Calculated properties

Ruthenium-99 Mössbauer spectra of Ca2RuN3 (calcium ruthenium nitride) (Cmce) was studied in DFT-r2SCAN, where its δ(Ru) relative to metallic Ru equals 0.25 mm/s, its Ru quadrupole interaction eQV_zz equals 0.42 mm/s, its EFG Vzz (Ru) equals 5.44 ×10²¹ V/m² and its ruthenium electric field gradient (EFG) asymmetry parameter equals 0.31.